Simulation summary

r2SCAN meta-GGA predicts that Pt2CdGe (Pmmn, No. 59) has a Fermi-level DOS projected onto Pt 5d orbitals (per eV per Pt atom) of 0.17, a Fermi-level DOS projected onto Cd 4d orbitals (per eV per Cd atom) of 0.008, a Fermi-level DOS projected onto Ge 4s orbitals (per eV per Ge atom) of 0.076 and a Fermi-level DOS projected onto Ge 4p orbitals (per eV per Ge atom) of 0.33.

r2SCAN meta-GGA gives Ca2Ni2Rh (Immm, No. 71) a Fermi-level DOS projected onto Ca 3d orbitals (per eV per Ca atom) of 0.13, a Fermi-level DOS projected onto Ni 3d orbitals (per eV per Ni atom) of 0.45 and a Fermi-level DOS projected onto Rh 4d orbitals (per eV per Rh atom) of 0.53.

r2SCAN meta-GGA predicts that FeRhGa2 (P4/mmm, No. 123) has a Fermi-level DOS projected onto Fe 3d orbitals (per eV per Fe atom) of 0.29, a Fermi-level DOS projected onto Rh 4d orbitals (per eV per Rh atom) of 0.22, a Fermi-level DOS projected onto Ga 4s orbitals (per eV per Ga atom) of 0.015 and a Fermi-level DOS projected onto Ga 4p orbitals (per eV per Ga atom) of 0.067.

r2SCAN meta-GGA predicts that Mo2Ga3Al4 (C2/m) has a Fermi-level DOS projected onto Mo 4d orbitals (per eV per Mo atom) of 0.65, a Fermi-level DOS projected onto Ga 4s orbitals (per eV per Ga atom) of 0.061, a Fermi-level DOS projected onto Ga 4p orbitals (per eV per Ga atom) of 0.17 and a Fermi-level DOS projected onto Al 3p orbitals (per eV per Al atom) of 0.10.

r2SCAN meta-GGA gives Au14GaGe (Amm2, No. 38) a Fermi-level DOS projected onto Au 5d orbitals (per eV per Au atom) of 0.076, a Fermi-level DOS projected onto Ga 4s orbitals (per eV per Ga atom) of 0.11, a Fermi-level DOS projected onto Ga 4p orbitals (per eV per Ga atom) of 0.35, a Fermi-level DOS projected onto Ge 4s orbitals (per eV per Ge atom) of 0.069 and a Fermi-level DOS projected onto Ge 4p orbitals (per eV per Ge atom) of 0.41.

r2SCAN meta-GGA predicts that Sc2PdAl3 (R-3m, No. 166) has a Fermi-level DOS projected onto Sc 3d orbitals (per eV per Sc atom) of 1.10, a Fermi-level DOS projected onto Pd 4d orbitals (per eV per Pd atom) of 0.22 and a Fermi-level DOS projected onto Al 3p orbitals (per eV per Al atom) of 0.27.

r2SCAN meta-GGA predicts that Pd6CuGa (P4/mmm, No. 123) has a Fermi-level DOS projected onto Pd 4d orbitals (per eV per Pd atom) of 1.06, a Fermi-level DOS projected onto Cu 3d orbitals (per eV per Cu atom) of 0.24, a Fermi-level DOS projected onto Ga 4s orbitals (per eV per Ga atom) of 0.18 and a Fermi-level DOS projected onto Ga 4p orbitals (per eV per Ga atom) of 0.18.

r2SCAN meta-GGA predicts that Pd2Pt6Ga (P4_2/mnm, No. 136) has a Fermi-level DOS projected onto Pd 4d orbitals (per eV per Pd atom) of 0.96, a Fermi-level DOS projected onto Pt 5d orbitals (per eV per Pt atom) of 1.01, a Fermi-level DOS projected onto Ga 4s orbitals (per eV per Ga atom) of 0.098 and a Fermi-level DOS projected onto Ga 4p orbitals (per eV per Ga atom) of 0.14.

r2SCAN meta-GGA predicts that FeRhPt (Cmcm, No. 63) has a Fermi-level DOS projected onto Fe 3d orbitals (per eV per Fe atom) of 0.53, a Fermi-level DOS projected onto Rh 4d orbitals (per eV per Rh atom) of 0.70 and a Fermi-level DOS projected onto Pt 5d orbitals (per eV per Pt atom) of 0.40.

r2SCAN meta-GGA gives Ba6CuAg3 (P2_1/m, No. 11) a Fermi-level DOS projected onto Ba 5d orbitals (per eV per Ba atom) of 0.81, a Fermi-level DOS projected onto Cu 3d orbitals (per eV per Cu atom) of 0.040 and a Fermi-level DOS projected onto Ag 4d orbitals (per eV per Ag atom) of 0.020.

r2SCAN meta-GGA predicts that Ta5Nb2W5 (C2/m, No. 12) has a Fermi-level DOS projected onto Ta 5d orbitals (per eV per Ta atom) of 0.80, a Fermi-level DOS projected onto Nb 4d orbitals (per eV per Nb atom) of 0.82 and a Fermi-level DOS projected onto W 5d orbitals (per eV per W atom) of 0.53.

r2SCAN meta-GGA predicts that Ba2Pt6CuSi (R-3m, No. 166) has a Fermi-level DOS projected onto Ba 5d orbitals (per eV per Ba atom) of 0.13, a Fermi-level DOS projected onto Pt 5d orbitals (per eV per Pt atom) of 0.34, a Fermi-level DOS projected onto Cu 3d orbitals (per eV per Cu atom) of 0.22 and a Fermi-level DOS projected onto Si 3p orbitals (per eV per Si atom) of 0.26.